Computed values

At the r²SCAN level, ReTiCa2O6 (C2/m, #12) shows a unit cell volume of 230.6 Å³, a number of atoms in the cell of 20 and a volume per atom of 11.53 Å³.

According to r²SCAN, MgPt7(SO4)8 (P-1) has a unit-cell volume (48 atoms) of 696.0 Å³ and a volume per atom of 14.50 Å³.